| formula | space group | case | method | κ-weighted median phonon group velocity for transport along the most conductive direction [km s⁻¹] | median lifetime of heat-carrying phonons along the direction of highest thermal conductivity [ps] |
|---|---|---|---|---|---|
| Nb3Se4 | P63/m | evaluated at temperature T = 300 K | DFT (r2SCAN) | 1.9 | 13 |